Crystal  Theory  Shortest distance across [Å]  Interface dipole [eV]
LaRu2(110) [Fd-3m] on top of GaSb(110) [F-43m]  r²SCAN+rVV10  2.35  -0.713
Fd-3m LaRu2(110) on Pnma YAlO3(001)  r²SCAN+rVV10  2.14  -0.0712